PdRbCsC2 in P3m1, trigonal; PET-OMat-S (machine-learned potential); K0 30 GPa
Li2HgGeSe2S2 in C2; r²SCAN; K0 40 GPa
Al3MnSc3Si2 in P-62m, hexagonal; r²SCAN; K0 102 GPa
Y4Bi3Te in I4/mmm; r²SCAN; K0 60 GPa
CsTmCdTe3 in Cmcm; r2SCAN+rVV10; K0 23 GPa
Ga2Mg2CaN4 in Cm, monoclinic; r²SCAN; K0 130 GPa
BaO in P63/mmc, hexagonal; r²SCAN; K0 61 GPa; vs observed: BaO (Fm-3m): bulk modulus = 74.06 GPa (298 K, isothermal)
Sn4Na15IO18F2 in P2, monoclinic; r2SCAN+rVV10; K0 76 GPa